compound, symmetry, system, method, remark, result, lab value
H-terminated diamond (110) covered by NbPd₃, -, -, r2SCAN with HSE06 band edges, this method failed its lab check, n-type Schottky barrier 4.83 eV; p-type Schottky barrier 0.47 eV, -
triclinic C₁₄H₂₆N₂O₁₂Zn, P-1, valence-band holes, r2SCAN + SOC, "The holes are so heavy that they may hop rather than move in bands, which the calculation assumes", maximum PF/τ at 300 K 1.7 ×10¹⁰ W/(m K² s); maximum PF/τ at 600 K 1.0 ×10¹⁰ W/(m K² s); maximum PF/τ at 900 K 0.84 ×10¹⁰ W/(m K² s), -
triclinic Na₂Ni(SeO₄)₂·2H₂O, P-1, -, r2SCAN+U, -, magnetic moment per atom 0.0 μ_B/atom, -
hexagonal Ni₂HfSb, P6₃/mmc, -, PBEsol + SOC, -, phonon energy at 50% accumulation of the 77 K electrical resistivity 12 meV, -
H-phase Ti₂AlC, -, +3% biaxial strain in the (10-10) plane, HSE03, -, DOS within ~0.2 eV of EF 0.266 states/eV per atom; strain energy per atom 25.86 meV/atom; mean in-plane normal stress in the tension-positive convention 9.361 GPa, -
tetragonal Sr₂CaGaN₃, P4/mmm, -, DFT-PBEsol, -, lowest Γ-point phonon frequency excluding acoustic modes (imaginary reported as negative) 61.91 1/cm, -
orthorhombic YZn₂, Imma, -, HSEsol, -, DOS within ~0.4 eV of EF 0.489 states/eV per atom; highest zone-center phonon frequency of the computed cell 203.4 1/cm, -
orthorhombic V₃B₄, Immm, -, "phonons alone in r2SCAN, at 300 K", -, electron mean free path λ at 300 K (r2SCAN) 9.8 nm, -
C18H26CuN4O4S2, P-1, -, r2SCAN+rVV10, -, magnitude of CQ(S) 1.62 MHz; frequency of the uppermost S NQR line 0.858 MHz, -
NdCuAl3, I4mm, -, DFT-r2SCAN, -, stiffness coefficient c11 165 GPa; stiffness coefficient c12 38.5 GPa; stiffness coefficient c13 67.7 GPa; stiffness coefficient c33 139 GPa; stiffness coefficient c44 70.1 GPa; stiffness coefficient c66 65.2 GPa, -
Mo2MnGaN, P4/mmm, -, DFT-r2SCAN, -, E_f -0.3 eV atom⁻¹, -
BaTe3, P-421m, "N on Te's site, site 4e at 0.2 0.7 0.5, in the growth that favours it most", r2SCAN+rVV10 with HSE06 band edges, -, formation energy (EF = Eg/2) 3.79 eV, -
rhombohedral SrIn₂CdCl₆, R3, -, DFT-r2SCAN, -, electron band mass 0.85 m0, -
ScNbRh2Bi2, Pmn21, -, DFT-r2SCAN, -, modulus of elasticity in shear 52.7 GPa; Young's modulus (Y) 139 GPa; transverse contraction ratio 0.32; density 9.94 g/cm³; bulk modulus 129 GPa; universal anisotropic index 0.01, -
BaCuGa, P213, -, anisotropic Eliashberg theory in r2SCAN, -, "anisotropic Eliashberg Tc (r2SCAN, with any spin-orbit correction) 0.0 K", -
monoclinic Tl₄TiS₄, P2₁/c, -, r2SCAN+rVV10, -, K0 23 GPa, -
tetragonal Lu₂Au₂Sn, P4₂/mnm, -, DFT-r2SCAN, -, small-sphere absorption in water over the 400–700 nm range 16 μm²/μm³; small-sphere absorption in water over the 700–1350 nm range 3.5 μm²/μm³, -
orthorhombic FePt₂, Immm, -, MACE-MPA-0 (machine-learned potential), without LO-TO splitting, highest Γ-point phonon frequency 187 1/cm, -
tetragonal Hf₂Pt₃Zn, P4mm, -, DFT-r2SCAN, -, modulus of elasticity in shear 68.0 GPa; Young's modulus (Y) 182 GPa; transverse contraction ratio 0.34; density 16.4 g/cm³; bulk modulus 183 GPa; universal anisotropic index 1.1, -
tetragonal YRuCuGe₂, I-4m2, -, DFT-r2SCAN, -, volume per atom 17 Å³ per atom, -
cubic hydrogen (H), Pa-3, at 3 GPa, GW (G₀W₀@r2SCAN), -, calculated VBM–CBM gap 13.5 eV, "H2 (solid, P63/mmc): optical gap = 10.9 eV (electronic excitation threshold at zero pressure)"
Y2ScRh5Si2, P4/mbm, -, DFT-r2SCAN, -, average interband dielectric loss factor ε″ over the 800–2500 nm band 33, -
orthorhombic BiSbSe₃, Pnma, -, r2SCAN+rVV10, -, exfoliation energy without layer relaxation 30.8 meV Å⁻²; stacking period per layer in the parent crystal 5.95 Å; min. interlayer contact length 3.49 Å, -
rhombohedral K₃Y₃MnS₈, R-3m, -, DFT-HSE06, -, calculated min. direct gap 1.36 eV, -